compound; symmetry; case; method; remark; result
cation-ordered rock-salt Li3NbO4; -; niobium self-interstitial; HSE06 hybrid DFT; -; photoluminescence linewidth at room temperature for recombination of a valence-band hole with the defect in charge state +4 0.77 eV
MgMnSn4; I4/mcm; -; r2SCAN meta-GGA; -; formation enthalpy 0.01 eV per atom
CaYCuZn intermetallic; No. 216; -; r2SCAN meta-GGA; -; "Ca 3d partial density of states at the Fermi level per eV per Ca atom 0.43; Y 4d partial density of states at the Fermi level per eV per Y atom 1.15; Cu 3d partial density of states at the Fermi level per eV per Cu atom 0.10; Zn 3d partial density of states at the Fermi level per eV per Zn atom 0.009"
Mg5IrPt4; P4/mmm; -; r2SCAN meta-GGA; -; "plasma energy ħω_p 5.09 eV; √⟨v_F²⟩ 7.00 ×10⁵ m/s; product of resistivity and mean free path 15.2 ×10⁻¹⁶ Ω m²; smallest intraband plasma frequency 5.03 eV; plasma frequency along the direction where it is highest 5.19 eV; figure of merit ρλ along the optimal transport axis 13.5 ×10⁻¹⁶ Ω m²"
strontium nickel carbide Sr4Ni3C5; No. 12; -; r2SCAN meta-GGA; -; "average partial charge on strontium by Bader partitioning 1.40 e; average partial charge on nickel by Bader partitioning -0.21 e; average partial charge on carbon by Bader partitioning -1.00 e"
molybdenum telluride MoTe2; No. 187; conduction electrons; r2SCAN + SOC; The undoped crystal's own electrons and holes change the coefficient by 10 μV/K or more up to 10¹⁹ per cm³ at 900 K, and the second set's often at heavier doping and lower temperature too. Those values hang on the gap, and on giving electrons and holes the same relaxation time. r2SCAN usually makes a gap too narrow. HSE06 gives these bands a gap of 1.17 eV; "Seebeck coefficient at 600 K and a carrier concentration of 1e+18 cm⁻³ -721 μV K⁻¹; Seebeck coefficient at 600 K and a carrier concentration of 1e+19 cm⁻³ -525 μV K⁻¹; Seebeck coefficient at 600 K and a carrier concentration of 1e+20 cm⁻³ -328 μV K⁻¹; Seebeck coefficient at 600 K and a carrier concentration of 1e+21 cm⁻³ -145 μV K⁻¹"
Ti2Pt2Pd2InAl; No. 115; -; MACE-MPA-0 (machine-learned potential); doubtful: it relaxed to a cell whose proportions differ from the given one's by over 8%; minimum optical phonon frequency ω_min at the Γ point (imaginary modes negative) 60.60 cm⁻¹
barium scandium tantalum oxide Ba3ScTa2O9; No. 164; -; r2SCAN meta-GGA; -; incompressibility 170 GPa
ScRh5 intermetallic; No. 65; -; r2SCAN meta-GGA; -; V/N 14.5 Å3/atom
WCo7 intermetallic; No. 225; -; GGA-PBEsol; -; magnetic moment per atom 1.02 μB per atom
barium tin oxide BaSn3O4; No. 190; -; MACE-MPA-0 (machine-learned potential); -; "VRH shear modulus G 18.64 GPa; Hill-averaged Young's modulus 48.44 GPa; second-order elastic constant C11 51.62 GPa; second-order elastic constant C12 34.77 GPa; second-order elastic constant C13 22.00 GPa; second-order elastic constant C33 111.2 GPa"
Pd6CuIn intermetallic; No. 123; -; r2SCAN meta-GGA; metallic, and in good metals electrons carry most of the heat; "bulk-to-shear modulus ratio 4.12; longitudinal wave velocity 4.46 km s⁻¹; transverse sound velocity 1.91 km s⁻¹; average acoustic velocity 2.16 km s⁻¹; Debye temp. 260 K; minimum lattice contribution to the thermal conductivity 0.76 W/mK"
VCo2Zn; P4/mmm; -; r2SCAN meta-GGA; -; "V 3d orbital occupancy per atom 4.0; vanadium 3d band centre (filled states only, Fermi level at zero) -2.49 eV; Co 3d orbital occupancy per atom 7.9; cobalt 3d band centre (filled states only, Fermi level at zero) -2.35 eV; Zn 3d orbital occupancy per atom 10; zinc 3d band centre (filled states only, Fermi level at zero) -7.28 eV"
VIr3/N-terminated diamond (001); -; -; r2SCAN with HSE06 band edges; this method failed its lab check; "n-type SBH 3.22 eV; p-type SBH 2.08 eV"
amorphous Ta0.59La0.41O2.09; -; -; r2SCAN+rVV10; a learned potential made the glass; "optical relative permittivity ε_opt 4.22; relative permittivity εr (static) 21.7"
barium cadmium telluride BaCd3Te4; No. 123; on the lattice of BaCa3Te4; vdW-DF-cx; -; calculated band gap 0.00 eV
GeO; No. 29; nickel-for-germanium substitution; r2SCAN+rVV10 with HSE06 band edges; -; "zero-phonon line energy E_ZPL for capture of a hole by the defect with charge -2 1.38 eV; E_rel (h⁺ capture at q = -2) 0.51 eV; ⟨ħω⟩ (h⁺ capture, initial q = -2) 49 meV; lower limit on the Huang–Rhys factor for hole capture by a center of charge -2 10.5; classical NMP hole-capture barrier (initial charge state -2) 0.37 eV; luminescence band maximum for radiative capture of a hole by the defect with charge -2 0.87 eV"
Ti6IrBi intermetallic; No. 200; at 3 GPa; GGA-PBEsol; -; mean density of states in a window of roughly ±0.2 eV centred on EF 1.109 states/eV per atom
Pbcn Mo2C (010)/Pnma Ca2GeO4 (100); -; -; r2SCAN+rVV10 with HSE06 band edges; this method failed a lab check: a barrier's change between two metals on one substrate; "n-type SBH 1.11 eV; p-type SBH 4.34 eV"
Cd4Se3S; Pmn21; F on S's site; r2SCAN+rVV10 with HSE06 band edges; further charges may be stable; "trap level Et − Ev (+/-) 1.66 eV; trap depth Ec − Et (+/-) 0.06 eV"
cobalt tin germanide CoSnGe; No. 26; -; r2SCAN meta-GGA; -; formation enthalpy 0.00 eV per atom
K2MgZrSe3S; P1; -; GGA-PBEsol; -; calculated band gap 0.79 eV
Ca5Zn4Sn intermetallic; No. 123; -; r2SCAN meta-GGA; -; "Ca 3d partial density of states at the Fermi level per eV per Ca atom 0.54; Zn 3d partial density of states at the Fermi level per eV per Zn atom 0.005; Sn 5s partial density of states at the Fermi level per eV per Sn atom 0.043; Sn 5p partial density of states at the Fermi level per eV per Sn atom 0.52"
Ga2Al2PN3; No. 25; -; GGA-PBEsol; without LO-TO splitting; maximum zone-center phonon frequency (no LO-TO splitting) 669 cm⁻¹